Simulation summary

AuRhCa₂N in P4/mmm, no. 123; r2SCAN meta-GGA; room-temperature resistivity 7.3 μΩ·cm
CeIr2 in Fd-3m; r2SCAN+D3; spin moment of cerium 0.29 μB
sulvanite NbCu₃Te₄ in P-43m, no. 215; r2SCAN+rVV10; formation energy relative to the convex hull 0.0 meV per atom; crystal binding energy relative to isolated atoms 3.98 eV/atom; calculated density 6.40 g/cm^3; formation enthalpy with spin-orbit coupling -0.321 eV/atom
Mo₂W₂Nb₃ in R-3m, no. 166; r2SCAN meta-GGA (remark: metallic, and in good metals electrons carry most of the heat); electron thermal conductivity ke at 300 K (WF law) 130 W/mK; K/G 2.65; speed of sound (longitudinal) 5.53 km s⁻¹; transverse speed of sound 2.77 km s⁻¹; average sound velocity 3.11 km s⁻¹; T_Debye 363 K; minimal lattice thermal conductivity (k_min) 0.95 W/mK
V₂HfCaO₈(100) slab in I-4m2, no. 119, film 7.0 angstroms in thickness; DFT (PBEsol); surface EA 4.69 eV
Sc₃S₂ in R-3c, no. 167; r2SCAN meta-GGA; intraband plasma frequency 2.70 eV; rms electron group velocity at EF 2.84 ×10⁵ m/s; bulk resistivity × electron mean free path 20.3 ×10⁻¹⁶ Ω m²; minimum plasma energy ħω_p 2.46 eV; plasma frequency along the direction where it is highest 3.14 eV; resistivity–mean free path product along the best axis 15.3 ×10⁻¹⁶ Ω m²
ZrMgN₂ in Pnma, no. 62, temp. 600 K; r2SCAN meta-GGA; lattice contribution to the thermal conductivity along a within one grain of size 100 nm 4.9 W/mK; lattice thermal conductivity along the b axis within a single 100 nm grain 9.9 W/mK; c-axis lattice thermal conductivity of a single 100 nm grain 3.9 W/mK
AuV₄C₂P in P-6m2, no. 187; r2SCAN meta-GGA; room-temperature resistivity 47.3 μΩ·cm
NaLuS₂(10-14) on CuInSe₂(110); r2SCAN+rVV10 with HSE06 band edges; valence band step from CuInSe₂ to NaLuS₂ -1.27 eV; conduction band step from CuInSe₂ to NaLuS₂ 1.23 eV
NaLaHfSnO6 in R3; DFT (PBEsol); VRH shear modulus G 66.35 GPa; Hill-averaged Young's modulus 173.2 GPa; second-order elastic constant C11 273.1 GPa; second-order elastic constant C12 121.3 GPa; second-order elastic constant C13 91.86 GPa; second-order elastic constant C33 201.6 GPa
In₃N₂ in C2/m, no. 12; optB86b-vdW; D(E) averaged from about 0.4 eV below to about 0.4 eV above EF 0.168 states/eV per atom
C17H17N3O2S in P21; r2SCAN+rVV10; calculated bandgap energy 3.72 eV
CaSrBa₂Te₄ in P2/m, no. 10; r2SCAN+rVV10 (remark: without LO-TO splitting); highest Γ-point phonon frequency 169 cm^-1
CuGaS2 in Pmn21; HSE06 with spin–orbit coupling; ratio of electrical conductivity to relaxation time at 600 K without doping 0.0035 ×10¹⁸ per Ω m s; ratio of electrical conductivity to relaxation time at 900 K without doping 0.063 ×10¹⁸ per Ω m s
NbNaCs₂Se₄ in I-42m, no. 121; DFT-LDA; bulk modulus K 20 GPa
PdFeOTe in P4/nmm, no. 129, temp. 300 K; r2SCAN meta-GGA; cubic force at classical thermal amplitudes (% of harmonic) 26; percent of heat-carrying phonon scattering due to four-phonon processes 15; percentage of κ_lat carried by phonon coherences 5